Computed values

Q: What does PET-MAD-S 1.6 (machine-learned potential) give for Pb5Se4Te (R-3m)?
A: The bulk modulus B is 45 GPa.

Task: estimate the PBE0 result for CaF2 (Fm-3m).
Answer: bulk modulus B 84 GPa
Measurements on CaF2 (Fm-3m) find a bulk modulus of 81 GPa (fluorite, isothermal, zero pressure).